formula; theory; remark; result; lab value
cubic MnS (100) contacted by tetragonal CoPt (001); r²SCAN+rVV10 with HSE06 band edges; this method failed a lab check: a barrier's change between two metals on one substrate; "Schottky barrier height for electrons 0.833 eV; Schottky barrier height for holes 1.99 eV"; -
hexagonal Li3As (0001) contacted by orthorhombic TiGe2 (010); r²SCAN+rVV10 with HSE06 band edges; this method failed a lab check: a barrier's change between two metals on one substrate; "Schottky barrier height for electrons 0.47 eV; Schottky barrier height for holes 0.61 eV"; -
SiC (111)B [F-43m] contacted by hexagonal Ti2AlC (0001); r²SCAN+rVV10 with HSE06 band edges; this method failed a lab check: a barrier's change between two metals on one substrate; "Schottky barrier height for electrons -0.141 eV; Schottky barrier height for holes 2.36 eV"; -
Ni2In3/InP (100) metal-semiconductor junction; r²SCAN with HSE06 band edges; this method failed its lab check; "Schottky barrier height for electrons 0.42 eV; Schottky barrier height for holes 0.92 eV"; -
amorphous AlLuO3 on GaSb; r²SCAN with hybrid band edges; "a learned potential made the glass; this method failed its lab check"; "conduction band offset (AlLuO3 minus GaSb) 2.304 eV; valence band offset (barrier for holes from GaSb into AlLuO3) 3.576 eV"; -
cubic RbI (100) contacted by bcc Na (100); r²SCAN+rVV10 with HSE06 band edges; this method failed a lab check: a barrier's change between two metals on one substrate; "Schottky barrier height for electrons 0.577 eV; Schottky barrier height for holes 4.03 eV"; -
hexagonal WS2 (0001) contacted by hcp Tl (0001); r²SCAN+rVV10 with HSE06 band edges; this method failed a lab check: a barrier's change between two metals on one substrate; "Schottky barrier height for electrons 0.356 eV; Schottky barrier height for holes 1.15 eV"; -
RhGe/Ga2AsSb (001) metal-semiconductor junction; r²SCAN with HSE06 band edges; "this method failed a lab check: a barrier's change between two contacts on one III–V crystal; this method failed a lab check: a barrier's change between two nitrides or other such compounds on Si or Ge"; "Schottky barrier height for electrons 0.24 eV; Schottky barrier height for holes 0.17 eV"; -
WN/c-BN (001) metal-semiconductor junction; r²SCAN with HSE06 band edges; this method failed its lab check; "Schottky barrier height for electrons 3.19 eV; Schottky barrier height for holes 2.59 eV"; -
NbB/GaN (0001) metal-semiconductor junction; r²SCAN with HSE06 band edges; this method failed its lab check; "Schottky barrier height for electrons 0.84 eV; Schottky barrier height for holes 2.31 eV"; -
Hf2Si on Si(111), with segregated Se; r²SCAN with HSE06 band edges; this method failed its lab check; "Schottky barrier height for electrons 0.33 eV; Schottky barrier height for holes 0.79 eV"; -
Im-3m Mo(100) on Pmc21 AlInN2(010) [wurtzite (10-10)]; r²SCAN+rVV10 with HSE06 band edges; this method failed a lab check: a barrier's change between two metals on one substrate; "Schottky barrier height for electrons 0.627 eV; Schottky barrier height for holes 1.89 eV"; -
Fd-3m HfMo2(110) on Fm-3m MgO(100); r²SCAN+rVV10 with HSE06 band edges; this method failed a lab check: a barrier's change between two metals on one substrate; "Schottky barrier height for electrons 2.03 eV; Schottky barrier height for holes 4.66 eV"; -
rhombohedral RbLuS2 (0001) contacted by orthorhombic NbB (010); r²SCAN+rVV10 with HSE06 band edges; this method failed a lab check: a barrier's change between two metals on one substrate; "Schottky barrier height for electrons 2.98 eV; Schottky barrier height for holes 0.25 eV"; -
Fm-3m TaC(100) on I41/amd ScPO4(110); r²SCAN+rVV10 with HSE06 band edges; this method failed a lab check: a barrier's change between two metals on one substrate; "Schottky barrier height for electrons 1.59 eV; Schottky barrier height for holes 5.12 eV"; -
cubic Xe (111) contacted by tetragonal Pt3Ge (101); r²SCAN+rVV10 with HSE06 band edges; this method failed a lab check: a barrier's change between two metals on one substrate; "Schottky barrier height for electrons 3.54 eV; Schottky barrier height for holes 3.43 eV"; -
cubic GaSb (100) contacted by body-centered tetragonal In (110), fit 4; r²SCAN+rVV10 with HSE06 band edges; this method failed a lab check: a barrier's change between two metals on one substrate; "Schottky barrier height for electrons 0.604 eV; Schottky barrier height for holes 0.0104 eV"; In on GaSb: Schottky barrier for electrons = 0.6 eV (300 K, n-type, highest reported value)
P-62m Pd2Si(11-21) on R-3m LiCoO2(0001); r²SCAN+rVV10 with HSE06 band edges; this method failed a lab check: a barrier's change between two metals on one substrate; "Schottky barrier height for electrons 2.49 eV; Schottky barrier height for holes 1.76 eV"; -
tetragonal InGaSb2 (100) [zincblende (110)] contacted by hexagonal C (0001); r²SCAN+rVV10 with HSE06 band edges; this method failed a lab check: a barrier's change between two metals on one substrate; "Schottky barrier height for electrons 0.10 eV; Schottky barrier height for holes 0.01 eV"; -
NbS/Si (111) metal-semiconductor junction; r²SCAN with HSE06 band edges; this method failed its lab check; "Schottky barrier height for electrons 0.11 eV; Schottky barrier height for holes 1.01 eV"; -
Ti3Ga/AlGaAs2 (001) metal-semiconductor junction; r²SCAN with HSE06 band edges; this method failed its lab check; "Schottky barrier height for electrons 0.77 eV; Schottky barrier height for holes 0.97 eV"; -
cubic TiPtGe (110) contacted by NaTl-type LiGa (110); r²SCAN+rVV10 with HSE06 band edges; this method failed a lab check: a barrier's change between two metals on one substrate; "Schottky barrier height for electrons 0.621 eV; Schottky barrier height for holes 0.883 eV"; -